Simulation summary

When orthorhombic La2Co2In (Immm) is calculated with r2SCAN, the cell volume V (10 atoms) is 231.3 Å³.